YMg4Pt2 in #136 by r2SCAN → volume-specific absorption cross-section σ_abs/V of a small sphere in H₂O (400–700 nm) 24 μm²/μm³, volume-specific absorption cross-section σ_abs/V of a small sphere in H₂O (700–1350 nm) 4.8 μm²/μm³
Ti2PdN in #63 by r2SCAN → volume-specific absorption cross-section σ_abs/V of a small sphere in H₂O (400–700 nm) 14 μm²/μm³, volume-specific absorption cross-section σ_abs/V of a small sphere in H₂O (700–1350 nm) 4.4 μm²/μm³
CaMgPt2Ga2 in #164 by r2SCAN → volume-specific absorption cross-section σ_abs/V of a small sphere in H₂O (400–700 nm) 29 μm²/μm³, volume-specific absorption cross-section σ_abs/V of a small sphere in H₂O (700–1350 nm) 5.0 μm²/μm³
In2GaSn2 in C2/m by r2SCAN → volume-specific absorption cross-section σ_abs/V of a small sphere in H₂O (400–700 nm) 3.5 μm²/μm³, volume-specific absorption cross-section σ_abs/V of a small sphere in H₂O (700–1350 nm) 1.0 μm²/μm³
RhPt4Cu3 in #139 by r2SCAN → volume-specific absorption cross-section σ_abs/V of a small sphere in H₂O (400–700 nm) 13 μm²/μm³, volume-specific absorption cross-section σ_abs/V of a small sphere in H₂O (700–1350 nm) 2.3 μm²/μm³
Rb in #70 by r2SCAN → volume-specific absorption cross-section σ_abs/V of a small sphere in H₂O (400–700 nm) 28 μm²/μm³, volume-specific absorption cross-section σ_abs/V of a small sphere in H₂O (700–1350 nm) 74 μm²/μm³
Ba2Pd6BiSb in #12 by r2SCAN+rVV10 → volume-specific absorption cross-section σ_abs/V of a small sphere in H₂O (400–700 nm) 20 μm²/μm³, volume-specific absorption cross-section σ_abs/V of a small sphere in H₂O (700–1350 nm) 6.6 μm²/μm³
BaAuZn11 in #12 by r2SCAN → volume-specific absorption cross-section σ_abs/V of a small sphere in H₂O (400–700 nm) 10 μm²/μm³, volume-specific absorption cross-section σ_abs/V of a small sphere in H₂O (700–1350 nm) 2.6 μm²/μm³